Compound & System & Theory & Remark & Adsorption energy of H2O on a metal or metalloid ion [eV] & Adsorption energy of CO on a metal or metalloid ion less that of H2O [eV] \\
\hline
double perovskite Ba$_{2}$NiMoO$_{6}$ & (111) face & r2SCAN & with the H2O split & -1.17 & 0.28 \\